europium mercury oxide (Eu3HgO) in No. 221
functional: r²SCAN
unit cell volume: 125.3 Å³
number of atoms in the cell: 5

cesium zinc cobalt sulfide (Cs2ZnCo2S4) in No. 134
functional: r²SCAN
unit cell volume: 445.9 Å³
number of formula units Z: 2